[r²SCAN] monoclinic Ag₂AlCr₂S₆ [C2/m, no. 12], at 300 K: frequency below which heat is carried (50%) = 69 cm-1, frequency below which heat is carried (90%) = 160 cm-1
[r²SCAN] B19 VPt [Pmma, no. 51], at 600 K: frequency below which heat is carried (50%) = 80 cm-1, frequency below which heat is carried (90%) = 179 cm-1